CoNi₂Pd intermetallic (space group #123), +2% equibiaxial strain in (001) / PBEsol+DMFT / Sommerfeld coefficient 110.40 mJ/(mol K²)
La₄RhLi₃ intermetallic (space group #25), constrained to the La₄RhCu₃ lattice / PBEsol+DMFT / Sommerfeld coefficient 15.392 mJ/(mol K²)
CoTe2 (space group C2/m), (100) surface, 9.6 Å film / PBEsol+DMFT / Sommerfeld coefficient 6.990 mJ/(mol K²)
TiAu₂ intermetallic (space group #139) / PBEsol+DMFT / Sommerfeld coefficient 6.243 mJ/(mol K²)